r²SCAN gives YPdSi<sub>2</sub> (Pnma, #62) a modulus of rigidity of 68.4 GPa, an E of 173 GPa, a Poisson ratio of 0.26, a ρ<sub>calc</sub> of 5.91 g/cm^3, a bulk modulus of elasticity of 122 GPa and a universal anisotropy of 0.13.